CaO6V2 [C2/m] by r2SCAN → atomic volume 14.2 Å^3/atom
ZrOs [Pm-3m] by PBEsol → electronic DOS in a window of about ±0.2 eV centered on the Fermi energy 0.204 states/eV per atom, average electron speed at the Fermi level 9.410 10⁵ m/s, direction-averaged ωp 5.204 eV, directionally averaged resistivity–mean free path product 16.72 10⁻¹⁶ Ω m²
ErOsSi [Pnma], (101) surface by RPBE (remark: on (101), nearest to Os and Si) → dissociative adsorption barrier of gas-phase N2 (RPBE) 0.34 eV, RPBE activation energy for N2* dissociation 1.24 eV, RPBE energy of the N2 dissociation transition state relative to the gas-phase molecule and clean surface 0.34 eV, RPBE energy of N2 fragments coadsorbed on neighboring sites -1.17 eV
Li2O5Sc3 [C2/m] by PBEsol → atomic volume 10.0 Å^3/atom